First-principles data

rVV10 run on monoclinic Mo3SeS3Te2 (Cm, monoclinic) finished: unit cell volume (Z = 2) = 383.8 Å³
r2SCAN+rVV10 run on monoclinic Sc5Te6 (C2/m, monoclinic) finished: unit cell volume = 590.9 Å³, number of formula units Z = 2
r2SCAN run on NiAs-type PtBi (P63/mmc) finished: unit cell volume (4 atoms) = 92.04 Å³
PBEsol run on orthorhombic La2AgAuGa4 (Amm2, orthorhombic) finished: conventional cell volume (16 atoms) = 326.9 Å³
r2SCAN run on tetragonal Au6Zn (P4/mmm, tetragonal) finished: unit cell volume (7 atoms) = 128.7 Å³
r2SCAN+rVV10 run on rhombohedral Be11CAs6 (R3, rhombohedral) finished: cell volume (hexagonal axes) = 709.6 Å³, number of formula units Z = 3, volume per atom = 13.14 Å³
r2SCAN+rVV10 run on triclinic Rb12Th6P2Se17 (P1, triclinic) finished: volume of the conventional unit cell = 1254 Å³, number of formula units Z = 1
HSEsol run on monoclinic ordered La2Os2Al0.5Ga0.5 (C2, monoclinic) finished: conventional cell volume = 437.8 Å³, number of atoms in the cell = 20
PET-OMAD-S (machine-learned potential) run on tetragonal ZrRh5In4 (P4/mmm, tetragonal) finished: conventional cell volume = 164.5 Å³, number of atoms in the cell = 10, volume per atom = 16.45 Å³
r2SCAN run on tetragonal WCo2Ni (P4/mmm, tetragonal) finished: cell volume = 45.59 Å³, number of formula units Z = 1
r2SCAN run on monoclinic CoPt2Ge4 (C2/m, monoclinic) finished: unit cell volume = 223.7 Å³, number of formula units Z = 2, volume per atom = 15.98 Å³
r2SCAN+SOC run on rhombohedral TaHfCN (R3m, rhombohedral) finished: volume of the conventional unit cell (hexagonal axes, 12 atoms) = 136.9 Å³